When BaCo2Ge2 (space group I4/mmm) (double counting: fixed, bands: r2scan, kelvin: 600) is calculated with r2SCAN+DMFT at 600 K with a fixed double counting, paramagnetic, the paramagnet's gap by DMFT is 0.0 eV, the mass enhancement by DMFT is 1.23, the electronic heat capacity coefficient γ by DMFT, per formula unit is 4.5 mJ/(mol K²), the paramagnet's largest lasting local moment along one axis by DMFT is 0.08 μB and the largest instantaneous local moment along one axis by DMFT is 1.39 μB.
We ran r2SCAN+DMFT at 600 K with U = 5.5 eV and a fixed double counting, paramagnetic on Cr₃Mn₂ (space group I4/mmm, no. 139) (u: 5.5, double counting: fixed, bands: r2scan, kelvin: 600) and found that its paramagnet's gap by DMFT is 0.0 eV, its paramagnet's largest lasting local moment along one axis by DMFT is 1.16 μB and its largest instantaneous local moment along one axis by DMFT is 2.44 μB.
When CaMgCoNi₃ (space group R3m, no. 160) (double counting: fixed, bands: r2scan, kelvin: 600) is calculated with r2SCAN+DMFT at 600 K with a fixed double counting, paramagnetic, the paramagnet's gap by DMFT is 0.0 eV, the paramagnet's largest lasting local moment along one axis by DMFT is 0.53 μB and the largest instantaneous local moment along one axis by DMFT is 1.42 μB.
We ran PBEsol+DMFT at 600 K, paramagnetic on Ca₃YTiNb₃O₁₂ (space group Pc, no. 7) (double counting: following, bands: pbesol, kelvin: 600) and found that its paramagnet's gap by DMFT is 0.0 eV, its paramagnet's largest lasting local moment along one axis by DMFT is 0.74 μB and its largest instantaneous local moment along one axis by DMFT is 1.65 μB.